First-principles data

Within DFT-PBEsol, KCdBiCl6 (P312, #149) is found to have a single-crystal elastic constant C33 of 12.38 GPa, a single-crystal elastic constant C44 of 6.02 GPa, a Poisson's ratio (Hill) of 0.327, a longitudinal sound speed in the polycrystalline material of 2.534 km s⁻¹, a transverse sound velocity vt of the polycrystalline aggregate of 1.286 km s⁻¹ and a Debye temperature ΘD from the average sound velocity of 136.5 K.
Within SCAN, rutile MnF2 (P42/mnm, #136) is found to have a single-crystal elastic constant C33 of 173 GPa, a single-crystal elastic constant C44 of 27.7 GPa and a single-crystal elastic constant C66 of 76.3 GPa. In experiments on it, the C33 is 169.1 GPa (single crystal, 200 K, ultrasonic velocity), the C44 is 32.01 GPa (single crystal, 200 K, ultrasonic velocity) and the C66 is 67.7 GPa (rutile, single crystal, ultrasonic light diffraction).